Calculated properties

body-centered cubic magnesium | r²SCAN+D3(BJ) | volume of the conventional unit cell (2 atoms) 43.97 Å³
cubic Ni3Si (trinickel silicide) in Pm-3m, cubic | MS2 | volume of the conventional unit cell (Z = 1) 41.39 Å³
rock-salt InAs in Fm-3m | GFN1-xTB (tight binding) | volume of the conventional unit cell (8 atoms) 156.0 Å³ | volume per atom 19.51 Å³
trigonal ZnHg2SeTe2 in P3m1, trigonal | r²SCAN+D3(BJ) | volume of the conventional unit cell (Z = 1) 183.5 Å³
cubic Ta-Co-Pt-Al compound TaCoPtAl in F-43m, cubic | DFT (r2SCAN) | volume of the conventional unit cell 235.9 Å³ | number of atoms in the cell 16
MgTl2SiTe4 in I-42m | PET-OMAD-S (machine-learned potential) | volume of the conventional unit cell 483.2 Å³ | number of formula units Z 2 | volume per atom 30.20 Å³
rhombohedral magnesium titanium nitride MgTi3N4 in R-3m, rhombohedral | DFT (r2SCAN) | volume of the conventional unit cell (hexagonal axes) 232.1 Å³ | number of formula units Z 3 | volume per atom 9.670 Å³
monoclinic Al2InAsSb2 in Cm, monoclinic | DFT-PBEsol | volume of the conventional unit cell 342.2 Å³ | number of formula units Z 2 | volume per atom 28.52 Å³
orthorhombic CCl2F3I in Cmce, orthorhombic | r²SCAN+D3(BJ) | volume of the conventional unit cell (Z = 8) 1177 Å³ | volume per atom 21.02 Å³
PdNiGeSi in Pmn21 | DFT-PBE | volume of the conventional unit cell (8 atoms) 115.7 Å³
orthorhombic potassium aluminum zirconium oxide KAlZr2O6 in Amm2, orthorhombic | DFT-PBEsol | volume of the conventional unit cell (Z = 2) 360.1 Å³
rhombohedral AlGaInScO6 in R3, rhombohedral | DFT (r2SCAN) | volume of the conventional unit cell (hexagonal axes, 30 atoms) 309.7 Å³
monoclinic Zn2Pb2STe3 in C2/m, monoclinic | DFT (r2SCAN) | volume of the conventional unit cell 499.7 Å³ | number of atoms in the cell 16
trigonal lanthanum platinum oxide La4PtO5 in P-3m1, trigonal | DFT (r2SCAN) | volume of the conventional unit cell (Z = 1) 182.3 Å³ | volume per atom 18.23 Å³
monoclinic Dy2O2(SO4) (dysprosium oxysulfate) in C2/c, monoclinic | r²SCAN+rVV10 | volume of the conventional unit cell 416.2 Å³ | number of atoms in the cell 36
K2HgO2 in I4/mmm | r²SCAN+D4 | volume of the conventional unit cell (Z = 2) 209.6 Å³ | volume per atom 20.96 Å³
orthorhombic strontium yttrium copper telluride SrYCuTe3 in Cmcm, orthorhombic | r²SCAN+rVV10 | volume of the conventional unit cell (Z = 4) 705.1 Å³
rhombohedral Hg2Mg2S3Se in R3m, rhombohedral | PET-OMAD-S (machine-learned potential) | volume of the conventional unit cell (hexagonal axes) 594.3 Å³ | number of formula units Z 3
monoclinic copper bismuth manganese oxide CuBi2MnO6 in C2/m, monoclinic | PET-OMat-S (machine-learned potential) (remark: not the ground state) | volume of the conventional unit cell (20 atoms) 254.1 Å³
Hf2SnSiO8 in Immm | SevenNet-0+D3(BJ) (machine-learned potential) | volume of the conventional unit cell 270.8 Å³ | number of atoms in the cell 24 | volume per atom 11.28 Å³
monoclinic Ga2Cu2STe3 in C2, monoclinic | PET-MAD-S 1.6 (machine-learned potential) | volume of the conventional unit cell (16 atoms) 399.1 Å³
monoclinic Ni3PdGeSi3 in Pm, monoclinic | PET-OMat-S (machine-learned potential) | volume of the conventional unit cell 106.0 Å³ | number of atoms in the cell 8
trigonal ZnCd5S5Se in P3m1, trigonal | DFT-PBEsol | volume of the conventional unit cell 292.9 Å³ | number of atoms in the cell 12
LiN in Pmmm | DFT (r2SCAN) | volume of the conventional unit cell 36.32 Å³ | number of atoms in the cell 4 | volume per atom 9.080 Å³